{"compound": "MgCo₂NiC", "space_group": "P4/mmm", "method": "DFT (r2SCAN)", "magnetic moment [μB/formula unit]": 0.00}
{"compound": "Li₂Te", "space_group": "F4̄3m", "method": "hybrid DFT (HSE06)", "magnetic moment [μB/formula unit]": 0.00}
{"compound": "C₁₂H₁₀", "space_group": "P2₁/c", "method": "HSE06+D3", "magnetic moment [μB/formula unit]": 0.00}
{"compound": "NaCuMn₂F₈", "space_group": "P1̄", "method": "r²SCAN+U", "magnetic moment [μB/formula unit]": 8.00}
{"compound": "Mn₃AgZn₂", "space_group": "Cmmm", "method": "DFT (PBE)", "remark": "another spin order may be lower", "magnetic moment [μB/formula unit]": 9.78}
{"compound": "gamma-InSe", "method": "r²SCAN+rVV10", "magnetic moment [μB/formula unit]": 0.00}
{"compound": "SrFeO2", "space_group": "P4/mmm", "method": "DFT (PBEsol)", "remark": "other calculations of this phase find no net moment", "magnetic moment [μB/formula unit]": 2.95}
{"compound": "HoCuSnCl₆", "space_group": "R3", "method": "r²SCANh", "remark": "4f moments left out", "magnetic moment [μB/formula unit]": 0.00}
{"compound": "SrThN₂", "space_group": "R3̄m", "method": "r²SCANh", "magnetic moment [μB/formula unit]": 0.00}
{"compound": "ZrCuSiAs-type LaMnAsO", "space_group": "P4/nmm", "method": "DFT (r2SCAN)", "magnetic moment [μB/formula unit]": 0.00}
{"compound": "MnRhNi₆", "space_group": "Fmmm", "method": "DFT (r2SCAN)", "remark": "another spin order may be lower", "magnetic moment [μB/formula unit]": 8.77}
{"compound": "BaAgFeF₆", "space_group": "P3̄1c", "method": "DFT (r2SCAN)", "remark": "another spin order may be lower", "magnetic moment [μB/formula unit]": 5.00}
{"compound": "NaZnScSe₃", "space_group": "R3m", "method": "DFT (r2SCAN)", "magnetic moment [μB/formula unit]": 0.00}
{"compound": "SrCuGe₂O₆", "space_group": "P1̄", "method": "DFT (r2SCAN)", "magnetic moment [μB/formula unit]": 0.00}
{"compound": "Eu₂CuHg₈", "space_group": "P4/mmm", "method": "PBE+U", "remark": "another spin order may be lower", "magnetic moment [μB/formula unit]": 14.5}
{"compound": "SrBe2Ge2", "space_group": "P4/nmm", "method": "DFT (r2SCAN)", "magnetic moment [μB/formula unit]": 0.00}